silicon dibromide dichloride (C2/c, monoclinic)
functional: r2SCAN+rVV10
hole effective mass along [101]: 2.8 m0
m_h* along b: 3.0 m0

Sr₂AgBr₅ (C2/c, monoclinic)
functional: r2SCAN+rVV10
c-axis hole effective mass: 0.61 m0
m_h* along b: 0.77 m0
m_h* (⊥ bc plane): 25 m0

C7H11NO5 (P-1)
functional: r2SCAN+rVV10
hole mass m_h at 4 degrees from [1−10]: 3.3 m0
hole mass m_h at 3 degrees from [110]: 44 m0

C₁₁H₁₀O₂ (P-1, triclinic)
functional: r2SCAN+rVV10
valence-band hole effective mass at an angle of 3° to a: 1.3 m0
hole effective mass m_h* at 14° from the (001) normal: 4.0 m0
hole mass m_h along the reciprocal axis b*: 40 m0

Tl₃BiSc₂Te₆ (C2/m, monoclinic)
functional: r2SCAN+rVV10
hole effective mass m_h* at 2° from the (001) normal: 0.17 m0
valence-band hole effective mass at an angle of 2° to a: 0.29 m0
m_h* along b: 0.30 m0

La₂Si₄CN₆ (Pnma, orthorhombic)
functional: r2SCAN meta-GGA
m_h* along b: 1.3 m0
a-axis hole mass m_h,a: 2.2 m0
c-axis hole effective mass: 3.0 m0

KBaFeO₃ (Cmce, orthorhombic)
functional: r2SCAN+U
m_h* along b: 13 m0
a-axis hole mass m_h,a: 15 m0
c-axis hole effective mass: 15 m0

V₅Se₄S₄ (C2/m, monoclinic)
functional: r2SCAN meta-GGA
hole effective mass m_h* at 16° from the (001) normal: 0.92 m0
valence-band hole effective mass at an angle of 16° to a: 3.9 m0
m_h* along b: 5.3 m0

Ca₂AgRuO₆ (R3, rhombohedral)
functional: r2SCAN meta-GGA
valence-band hole effective mass within the ab plane: 3.8 m0
c-axis hole effective mass: 3.0 m0

Li₃TbEr₂Se₆ (C2/m, monoclinic)
functional: r2SCAN meta-GGA
effective mass of holes along c*: 0.36 m0
a-axis hole mass m_h,a: 1.8 m0
m_h* along b: 1.8 m0

C₇H₄CoO₂S (C2/c, monoclinic)
functional: r2SCAN+rVV10
m_h* along b: 5.7 m0
c-axis hole effective mass: 6.3 m0

RbLiRuF₆ (P312, trigonal)
functional: r2SCAN meta-GGA
valence-band hole effective mass within the ab plane: 42 m0

Tl₂ScNpS₄ (P2/m, monoclinic)
functional: r2SCAN+rVV10
m_h* along b: 0.22 m0
hole effective mass along [101]: 3.3 m0

C18H30N12NiO8S6 (P-1)
functional: r2SCAN+rVV10
a-axis hole mass m_h,a: 3.3 m0

CoTiF₆ (C2/m, monoclinic)
functional: r2SCAN+U
hole effective mass m_h* at 20° from the (001) normal: 8.8 m0
m_h* along b: 17 m0

C8H8O4W (Aea2)
functional: r2SCAN+rVV10
a-axis hole mass m_h,a: 5.0 m0
m_h* along b: 7.6 m0
c-axis hole effective mass: 40 m0